Calculated properties

orthorhombic Sr2Pd3Sn4 intermetallic in Fmmm was studied in r2SCAN, where its Sr 4d partial density of states at the Fermi level per eV per Sr atom equals 0.41, its Pd 4d partial density of states at the Fermi level per eV per Pd atom equals 0.25, its Sn 5s partial density of states at the Fermi level per eV per Sn atom equals 0.056 and its Sn 5p partial density of states at the Fermi level per eV per Sn atom equals 0.54. hexagonal Ni5CuZn3 intermetallic in P-62m was studied in r2SCAN, where its Ni 3d partial density of states at the Fermi level per eV per Ni atom equals 0.88, its Cu 3d partial density of states at the Fermi level per eV per Cu atom equals 0.14 and its Zn 3d partial density of states at the Fermi level per eV per Zn atom equals 0.013. Within r2SCAN, Ti2Co2Ag in P4/mbm is found to have a Ti 3d partial density of states at the Fermi level per eV per Ti atom of 0.69, a Co 3d partial density of states at the Fermi level per eV per Co atom of 0.40 and an Ag 4d partial density of states at the Fermi level per eV per Ag atom of 0.037. Within r2SCAN, hexagonal barium rhodium antimonide (BaRh6Sb4) in P-6m2 is found to have a Ba 5d partial density of states at the Fermi level per eV per Ba atom of 0.33, a Rh 4d partial density of states at the Fermi level per eV per Rh atom of 0.68, a Sb 5s partial density of states at the Fermi level per eV per Sb atom of 0.030 and a Sb 5p partial density of states at the Fermi level per eV per Sb atom of 0.31.